crystal, symmetry, functional, remark, magnetic moment per formula unit [μB]
rock-salt LiBr, Fm-3m, r²SCAN, -, 0.00
Cd11Zn4AlPTe15, Cm, HSE, -, 0.00
Gd2CSe, R-3m, r²SCAN, -, 0.00
CaYMgNbO6, P21, r²SCAN, -, 0.00
Y2HoCs3Se6, C2/m, GGA-PBEsol, another spin order may be lower, 4.00
Mg2SnP2, P-3m1, r²SCAN, -, 0.00
TiVSiC, P-6m2, r²SCAN, the magnetic order is undecided, 0.00
HfCrN2, P-6m2, GGA-PBEsol, another spin order may be lower, 1.69
Co3Cu3Sn2, Amm2, GGA-PBEsol, another spin order may be lower, 1.77
Co2Mn3Sn(PO4)6, P1, r2SCAN+U, -, 11.00
Sr6Zn2N, P21/c, r²SCAN, -, 0.00
ZrSiTe, P4/nmm, r2SCAN+D4, -, 0.00
CoRh2O4, Fd-3m, BLYP, -, 0.00
Ba3H2Si2O6, R-3m, r2SCAN+rVV10, -, 0.00
U2TlSe6, Immm, r²SCAN, other calculations of this phase find no net moment, 4.22
LiCa2CuN2, Pmmm, r²SCAN, -, 0.00